{"formula": "NaClF", "sg": "I4/mmm", "xc": "r2SCAN-L", "cell volume (Z = 4) [Å³]": 201.7, "volume per atom [Å³]": 16.81}
{"formula": "Cs2AgBiBr6 double perovskite", "xc": "DFT (LDA)", "cell volume [Å³]": 1332, "number of formula units Z": 4, "volume per atom [Å³]": 33.29}
{"formula": "C21H12ClN3O", "sg": "P-1, #2", "xc": "r2SCAN+rVV10", "cell volume [Å³]": 836.8, "number of atoms in the cell": 76}
{"formula": "Cs2CaBrClI2", "sg": "Immm, #71", "xc": "DFT-r2SCAN", "cell volume (14 atoms) [Å³]": 603.3}
{"formula": "Ti3WPt2", "sg": "P4/mmm, #123", "xc": "MACE-MPA-0 (machine-learned potential)", "cell volume [Å³]": 95.91, "number of formula units Z": 1}
{"formula": "Sr3PtBi2", "sg": "Pnma, #62", "xc": "r2SCAN+rVV10", "cell volume (24 atoms) [Å³]": 786.7}
{"formula": "BaZnO2", "sg": "Cmcm, #63", "xc": "MACE-MPA-0 (machine-learned potential)", "cell volume [Å³]": 259.8, "number of atoms in the cell": 16}
{"formula": "CuMg2O2Cl2", "sg": "I4/mmm, #139", "xc": "r2SCAN+rVV10", "cell volume (Z = 2) [Å³]": 209.7}
{"formula": "MoTa2Se4", "sg": "C2/m, #12", "xc": "DFT-PBEsol", "cell volume (Z = 2) [Å³]": 260.5}
{"formula": "CaNiSi3", "sg": "I4mm, #107", "xc": "DFT-r2SCAN", "cell volume (10 atoms) [Å³]": 159.3, "volume per atom [Å³]": 15.93}
{"formula": "Li3MgV2Pd18", "sg": "I4mm, #107", "xc": "DFT-r2SCAN", "cell volume (Z = 2) [Å³]": 699.0, "volume per atom [Å³]": 14.56}
{"formula": "ordered Al1.5In4.5S7", "sg": "Pm, #6", "xc": "PET-OMat-S (machine-learned potential)", "cell volume [Å³]": 590.7, "number of atoms in the cell": 26, "volume per atom [Å³]": 22.72}